Simulation summary

1. FeOCl (Pca21): r2SCAN+rVV10 maximum magnetic moment on an individual atom 3.56 μB, magnetic polarization J 0.00 T, min(E_non-FM) − E_FM -296 meV per magnetic atom
2. BeNiLa2I (No. 187): r2SCAN+rVV10 maximum magnetic moment on an individual atom 0.08 μB, magnetic polarization J 0.01 T, absolute DOS spin polarization at E_F 6 %, min(E_non-FM) − E_FM 7 meV per magnetic atom
3. TlNiCl3 (Pm-3m): r2SCAN+U+rVV10 maximum magnetic moment on an individual atom 1.63 μB, magnetic polarization J 0.00 T, min(E_non-FM) − E_FM -145 meV per magnetic atom
4. MnSc4Si4 (No. 12): PBE maximum magnetic moment on an individual atom 1.92 μB, magnetic polarization J 0.00 T, absolute DOS spin polarization at E_F 0.0 %, min(E_non-FM) − E_FM -48 meV per magnetic atom